formula	space group	theory	remark	result
Ba₃TaN₃	Cmcm	DFT-HSE06	-	unit cell volume (Z = 4) 649.3 Å³
chalcopyrite copper indium sulfide	-	PET-OMat-S (machine-learned potential)	-	conventional cell volume (Z = 4) 347.6 Å³; volume per atom 21.73 Å³
Rb4KAt5	Immm	r²SCAN+rVV10	-	cell volume 1019 Å³; number of formula units Z 2
Cs₂AgSnBr₄Cl₂	I4/mmm	DFT-r2SCAN	-	cell volume V (Z = 2) 659.4 Å³
C5H8N6O	P21/c	r²SCAN+rVV10	-	cell volume V 772.8 Å³; number of atoms in the cell 80; volume per atom 9.660 Å³
Sm₃CuSiS₇	P6₃	r²SCANh	-	unit cell volume (24 atoms) 502.1 Å³
ZrNbN	P4/nmm	SevenNet-0 (machine-learned potential)	-	unit-cell volume 86.02 Å³; number of formula units Z 2; volume per atom 14.34 Å³
Hf₃Ge₂	P4/mbm	optB88-vdW	-	cell volume 190.2 Å³; number of atoms in the cell 10; volume per atom 19.02 Å³
ordered In₀.₂₅Al₀.₇₅As₀.₅Sb₀.₅	Pm	PET-OMAD-S (machine-learned potential)	-	unit cell volume 216.8 Å³; number of atoms in the cell 8; volume per atom 27.11 Å³
ordered Sn₀.₈Ge₀.₂	I4/m	HSEsol	-	volume of the conventional unit cell (10 atoms) 242.1 Å³
RhNiSi₃Ge	P2/m	PET-OMat-S (machine-learned potential)	-	unit cell volume 178.6 Å³; number of formula units Z 2; volume per atom 14.89 Å³
rock-salt rubidium hydride	Fm3̄m	DFT-PBEsol	-	volume of the conventional unit cell 208.2 Å³; number of atoms in the cell 8
TaZr₂C₂N	P3m1	DFT-PBEsol	-	unit-cell volume (Z = 1) 71.13 Å³
BaLaNO	R3m	DFT-r2SCAN	-	cell volume (hexagonal axes) 239.4 Å³; number of formula units Z 3
Li₂Mg₂AlGaO₆	C2	DFT-r2SCAN	-	cell volume V 205.3 Å³; number of formula units Z 2
Cu₂PdZn₄	I4/mmm	BEEF-vdW	-	unit-cell volume (Z = 2) 217.6 Å³; volume per atom 15.54 Å³
FeCo₃NiAl₃	R3̄m	DFT-r2SCAN	-	unit cell volume (hexagonal axes) 276.2 Å³; number of atoms in the cell 24; volume per atom 11.51 Å³
Sr₆CTeCl₆	P4/mmm	WC	-	cell volume 427.1 Å³; number of formula units Z 1
Mg₂Sc₂Ag₃	R3̄m	DFT-PBEsol	-	unit cell volume (hexagonal axes, Z = 3) 421.2 Å³; volume per atom 20.06 Å³
hexagonal YPdAl	P-62m	PET-MAD-S 1.6 (machine-learned potential)	-	unit cell volume 180.6 Å³; number of atoms in the cell 9
K2O	P-3m1	SevenNet-0+D3(BJ) (machine-learned potential)	doubtful: it relaxed to a cell whose proportions differ from the given one's by over 8%	unit cell volume (3 atoms) 91.95 Å³
InGaAl2O6	Cm	AM05	-	volume of the unit cell 209.3 Å³; number of formula units Z 2
In₂GaP₂As	Imm2	DFT (LDA)	-	unit cell volume (12 atoms) 285.7 Å³
Rb₂KTlTe₄	Pm	r²SCAN+rVV10	-	unit-cell volume (Z = 1) 294.4 Å³
SrAu4In4	P42/nmc	DFT-r2SCAN	-	unit cell volume 435.6 Å³; number of atoms in the cell 18
BaPbIn₂N₂	Imma	PET-OMAD-S (machine-learned potential)	-	unit cell volume 521.4 Å³; number of formula units Z 4
PdAg₄AlO₂	P3̄m1	DFT-r2SCAN	-	volume of the conventional unit cell (Z = 1) 110.3 Å³; volume per atom 13.79 Å³
CeNi₄Ga	Cmmm	DFT-r2SCAN	-	unit-cell volume 167.5 Å³; number of formula units Z 2; volume per atom 13.96 Å³
ordered Ge₀.₅Si₀.₅O₂	P2₁	MACE-MPA-0+D3(BJ) (machine-learned potential)	-	unit cell volume 174.1 Å³; number of atoms in the cell 12; volume per atom 14.51 Å³
Sc4Li2Al3Ga	Amm2	HSE12s	-	conventional cell volume 401.3 Å³; number of formula units Z 2; volume per atom 20.07 Å³
VAu6Cu	P4/mmm	DFT-r2SCAN	-	volume of the unit cell (Z = 1) 133.2 Å³; volume per atom 16.65 Å³
Ag₂NiPdO₄	P2/m	r²SCAN+U	-	unit-cell volume (8 atoms) 99.68 Å³